Calculated properties

compound & symmetry & functional & result \\
\hline
Ge1 Hf2 Sb3 & P-4m2 & rev-vdW-DF2 & conventional cell volume (6 atoms) 133.7 Å³ \\
D022-TiGa$_{3}$ & I4/mmm & PBEsol & volume of the conventional unit cell (8 atoms) 122.8 Å³ \\
Ag2 Br3 I1 Na2 & P4/mmm & PBE0 & volume of the conventional unit cell 217.0 Å³; number of formula units Z 1 \\
Cu1 Ga1 S1 Se1 & I2$_{1}$2$_{1}$2$_{1}$ & PBE & unit cell volume 337.0 Å³; number of formula units Z 4 \\